Calculated properties

compound, symmetry, system, theory, result
Fe₃B₂O₆, "Pnnm, no. 58", T = 600 K, r2SCAN+U, a-axis lattice thermal conductivity of a single 100 nm grain 2.6 W/m-K; κ_L along b in a single 100 nm grain 2.4 W/m-K; κ_L ∥ c (within one 100 nm grain) 1.9 W/m-K
Zr(SO₄)₂ (zirconium sulfate), "Pnma, no. 62", T = 300 K, r2SCAN, a-axis lattice thermal conductivity of a single 100 nm grain 1.2 W/m-K
ordered MgSe₀.₈S₀.₂, "Immm, no. 71", T = 300 K, r2SCAN, a-axis lattice thermal conductivity of a single 100 nm grain 3.4 W/m-K; κ_L along b in a single 100 nm grain 3.0 W/m-K; κ_L ∥ c (within one 100 nm grain) 2.4 W/m-K
Ba₃P₄, "Fdd2, no. 43", T = 300 K, r2SCAN+rVV10, a-axis lattice thermal conductivity of a single 100 nm grain 1.0 W/m-K; κ_L along b in a single 100 nm grain 0.84 W/m-K; κ_L ∥ c (within one 100 nm grain) 1.1 W/m-K
MgCa₂Sb₂, "Cmc2₁, no. 36", T = 300 K, r2SCAN+rVV10, a-axis lattice thermal conductivity of a single 100 nm grain 1.7 W/m-K; κ_L along b in a single 100 nm grain 1.0 W/m-K; κ_L ∥ c (within one 100 nm grain) 1.2 W/m-K
WZn₂CaN₄, "Pmn2₁, no. 31", T = 600 K, r2SCAN, a-axis lattice thermal conductivity of a single 100 nm grain 3.9 W/m-K; κ_L along b in a single 100 nm grain 2.6 W/m-K; κ_L ∥ c (within one 100 nm grain) 3.5 W/m-K
monocelsian (barium aluminosilicate), -, T = 600 K, r2SCAN, a-axis lattice thermal conductivity of a single 100 nm grain 1.6 W/m-K; κ_L along b in a single 100 nm grain 1.3 W/m-K; κ_L ∥ c (within one 100 nm grain) 1.4 W/m-K
CeSe₂S, "P2₁/m, no. 11", T = 300 K, r2SCAN+rVV10, a-axis lattice thermal conductivity of a single 100 nm grain 2.3 W/m-K; κ_L along b in a single 100 nm grain 2.1 W/m-K; κ_L ∥ c (within one 100 nm grain) 0.42 W/m-K
InS (indium monosulfide), "C2/m, no. 12", T = 600 K, r2SCAN+rVV10, a-axis lattice thermal conductivity of a single 100 nm grain 2.8 W/m-K; κ_L along b in a single 100 nm grain 2.2 W/m-K; κ_L ∥ c (within one 100 nm grain) 0.91 W/m-K
K2MnNb6Cl18, R-3, at 300 K, r2SCAN+U, a-axis lattice thermal conductivity of a single 100 nm grain 0.51 W/m-K; κ_L along b in a single 100 nm grain 0.51 W/m-K; κ_L ∥ c (within one 100 nm grain) 0.57 W/m-K
Ca₄SbNTe, "Cmcm, no. 63", T = 300 K, r2SCAN+rVV10, a-axis lattice thermal conductivity of a single 100 nm grain 3.2 W/m-K; κ_L along b in a single 100 nm grain 1.3 W/m-K; κ_L ∥ c (within one 100 nm grain) 3.3 W/m-K
Sr3MgIrO6, R-3c, at 300 K, r2SCAN, a-axis lattice thermal conductivity of a single 100 nm grain 2.6 W/m-K; κ_L along b in a single 100 nm grain 2.6 W/m-K; κ_L ∥ c (within one 100 nm grain) 4.0 W/m-K
WInO₄, "Cmmm, no. 65", T = 300 K, r2SCAN+U, a-axis lattice thermal conductivity of a single 100 nm grain 13 W/m-K; κ_L along b in a single 100 nm grain 10 W/m-K; κ_L ∥ c (within one 100 nm grain) 25 W/m-K
SrMo₃O₁₄P₂, "P2₁/m, no. 11", T = 300 K, r2SCAN+U, a-axis lattice thermal conductivity of a single 100 nm grain 1.0 W/m-K
CuYSe₂, "C2/m, no. 12", T = 300 K, r2SCAN, a-axis lattice thermal conductivity of a single 100 nm grain 1.3 W/m-K; κ_L along b in a single 100 nm grain 2.5 W/m-K; κ_L ∥ c (within one 100 nm grain) 1.3 W/m-K
Fe₄TiSi₃, "P4/mmm, no. 123", T = 600 K, r2SCAN, a-axis lattice thermal conductivity of a single 100 nm grain 17 W/m-K; κ_L along b in a single 100 nm grain 17 W/m-K; κ_L ∥ c (within one 100 nm grain) 16 W/m-K